Computed values

formula & space group & system & theory & frequency below which heat is carried (50%) [cm-1] & frequency below which heat is carried (90%) [cm-1] \\
\hline
orthorhombic RhSbS$_3$ & Pnma, #62 & temp. 300 K & DFT-r2SCAN & 70 & 166 \\
MnGa4 & Im-3m & at 300 K & DFT-r2SCAN & 71 & 199 \\
monoclinic NiPt$_3$Si$_4$ & P2$_1$/m, #11 & temp. 300 K & DFT-r2SCAN & 53 & 134 \\
rhombohedral Sr$_4$PtO$_6$ & R$\bar{3}$c, #167 & temp. 600 K & DFT-r2SCAN & 62 & 173 \\
cubic Ca$_3$PI$_3$ & I4$_1$32, #214 & temp. 600 K & r²SCAN+rVV10 & 27 & 59 \\
monoclinic SrCa$_5$O$_6$ & C2/m, #12 & temp. 600 K & DFT-r2SCAN & 79 & 232 \\
14H-silicon carbide & - & temp. 600 K & DFT-r2SCAN & 204 & 398 \\
tetragonal BaGd$_2$PtO$_5$ & P4/mbm, #127 & temp. 300 K & DFT-r2SCAN & 62 & 305 \\
trigonal CaSnRuO$_6$ & P$\bar{3}$1c, #163 & temp. 300 K & DFT-r2SCAN & 56 & 143 \\
Ba2GaGeN & P21/m & at 300 K & r²SCAN+rVV10 & 39 & 92 \\
orthorhombic ordered TiGe$_{0.5}$Si$_{1.5}$ & Pmmn, #59 & temp. 600 K & DFT-r2SCAN & 148 & 292 \\
orthorhombic CuS$_2$F & C222$_1$, #20 & temp. 300 K & r²SCAN+rVV10 & 48 & 192 \\